We ran PBEsol on AlOs4TaTiSc (No. 123) and found that its unit cell volume (Z = 1) is 119.0 Å³. When InGaN2 (Pmc21) is calculated with SevenNet-0 (machine-learned potential), the unit cell volume is 110.1 Å³ and the number of formula units Z is 2. We ran r2SCAN+D3(BJ) on GaLiSe2 (No. 115) and found that its unit cell volume (4 atoms) is 90.74 Å³ and its volume per atom is 22.69 Å³. When W3Re (P2/m) is calculated with PBEsol, the unit cell volume is 61.68 Å³, the number of formula units Z is 1 and the volume per atom is 15.42 Å³. When FeZnO2 (No. 43) is calculated with r2SCAN+U, the unit cell volume (Z = 8) is 387.5 Å³. When WTa2C3 (No. 139) is calculated with PBEsol, the unit cell volume is 128.4 Å³, the number of atoms in the cell is 12 and the volume per atom is 10.70 Å³. We ran r2SCAN on CsIrSe2 (P63/mmc) and found that its unit cell volume (8 atoms) is 203.6 Å³. When Ni2TeSe6 (No. 162) is calculated with TM (remark: doubtful: it relaxed to a cell whose proportions differ from the given one's by over 8%), the unit cell volume is 188.7 Å³ and the number of formula units Z is 1. We ran r2SCAN on BeBaGeO4 (No. 8) and found that its unit cell volume (14 atoms) is 202.5 Å³ and its volume per atom is 14.46 Å³. We ran r2SCAN on GeSi4C5 (No. 44) and found that its unit cell volume is 212.7 Å³ and its number of atoms in the cell is 20. We ran PBEsol on BiRuNb (No. 216) and found that its unit cell volume (12 atoms) is 243.0 Å³ and its volume per atom is 20.25 Å³. When MnLiRbO2 (No. 115) is calculated with r2SCAN, the unit cell volume (5 atoms) is 81.05 Å³ and the volume per atom is 16.21 Å³. When CrV6Ge (No. 148) is calculated with PET-OMat-S (machine-learned potential), the unit cell volume (hexagonal axes, Z = 3) is 318.0 Å³. We ran PET-OMat-S (machine-learned potential) on WTaCr2N4 (No. 156) and found that its unit cell volume is 92.28 Å³ and its number of atoms in the cell is 8. When Zn2Au3La (No. 63) is calculated with r2SCAN, the unit cell volume (Z = 4) is 485.5 Å³ and the volume per atom is 20.23 Å³. We ran r2SCAN on RhBi3Y12Se8 (No. 12) and found that its unit cell volume is 1246 Å³, its number of atoms in the cell is 48 and its volume per atom is 25.96 Å³. When Zr2Te (No. 129) is calculated with r2SCAN+D4, the unit cell volume (6 atoms) is 149.2 Å³. When MoRuB4 (Pmma) is calculated with r2SCAN, the unit cell volume (12 atoms) is 109.4 Å³. When K2Cm2Ti3O10 (No. 139) is calculated with r2SCAN, the unit cell volume (34 atoms) is 438.9 Å³. We ran EAM (force field) on bcc Fe and found that its unit cell volume (2 atoms) is 23.28 Å³. We ran r2SCAN+rVV10 on LuAlS3 (P-3m1) and found that its unit cell volume (10 atoms) is 227.7 Å³. When MoSTe (No. 186) is calculated with r2SCAN+D3(BJ), the unit cell volume is 127.0 Å³ and the number of atoms in the cell is 6. When NiCo (Pm-3m) is calculated with PET-OMat-S (machine-learned potential), the unit cell volume is 21.89 Å³ and the number of formula units Z is 1. When C14 Laves phase Fe2Ti is calculated with r2SCAN, the unit cell volume is 159.6 Å³ and the number of atoms in the cell is 12. We ran r2SCAN on K2HgS2 (I4/mmm) and found that its unit cell volume is 338.7 Å³ and its number of atoms in the cell is 10. When TaK3Se3S (No. 8) is calculated with HSE06, the unit cell volume is 533.8 Å³, the number of atoms in the cell is 16 and the volume per atom is 33.36 Å³. When WPd7 (I4/mmm) is calculated with vdW-DF3-opt1, the unit cell volume (Z = 2) is 237.0 Å³ and the volume per atom is 14.81 Å³. We ran r2SCAN on Zr3AcBa2AsO8 (No. 129) and found that its unit cell volume is 499.5 Å³, its number of formula units Z is 2 and its volume per atom is 16.65 Å³. When H5IO3 (No. 7) is calculated with r2SCAN+D4, the unit cell volume (Z = 2) is 223.0 Å³. We ran LDA on CuIr3WTa (No. 160) and found that its unit cell volume (hexagonal axes) is 262.6 Å³, its number of atoms in the cell is 18 and its volume per atom is 14.59 Å³. When PdBaSbO6 (No. 149) is calculated with PBEsol, the unit cell volume (9 atoms) is 137.9 Å³. We ran r2SCAN on SnCu2Tl2S4 (No. 72) and found that its unit cell volume is 826.9 Å³ and its number of atoms in the cell is 36.